Simulation summary

orthorhombic BaAgScTe3 [Cmcm], temp. 300 K by r2SCAN+rVV10 → lattice heat conductivity 1.3 W/m-K, phonon thermal conductivity of the isotopically pure crystal 1.3 W/m-K, lattice thermal conductivity of a polycrystal with 100 nm grains 0.97 W/m-K, lattice thermal diffusivity (D_lat) 0.94 mm²/s, constant-volume volumetric heat capacity ρc_v 1.34 MJ/(m³ K), anharmonic phonon linewidth as a percentage of phonon frequency (weighted by heat capacity) 3.4